Computed values

- LaTaVGe2 (I-4m2, tetragonal): r²SCAN field gradient Vzz (La) -9.69 ×10²¹ V/m², field gradient's asymmetry (La) 0.01, quadrupole coupling size (La) 48.2 MHz, highest NQR line (La) 10.3 MHz, field gradient Vzz (Ta) 3.49 ×10²¹ V/m², field gradient's asymmetry (Ta) 0.21
- NaTl2MnCl5 (Cmc21): r2SCAN+U+rVV10 field gradient Vzz (Na) -1.14 ×10²¹ V/m², field gradient's asymmetry (Na) 0.45, quadrupole coupling size (Na) 2.86 MHz, highest NQR line (Na) 1.48 MHz, field gradient Vzz (Mn) 1.86 ×10²¹ V/m², field gradient's asymmetry (Mn) 0.63
- Li2CoCrO4 (P2/m, monoclinic): r2SCAN+U field gradient Vzz (Co) 0.73 ×10²¹ V/m², field gradient's asymmetry (Co) 0.74, quadrupole coupling size (Co) 7.38 MHz, highest NQR line (Co) 1.49 MHz, field gradient Vzz (Cr) 1.03 ×10²¹ V/m², field gradient's asymmetry (Cr) 0.82
- ZrIrSi (P-62m, hexagonal): r²SCAN field gradient Vzz (Zr) -1.64 ×10²¹ V/m², quadrupole coupling size (Zr) 6.96 MHz, highest NQR line (Zr) 2.06 MHz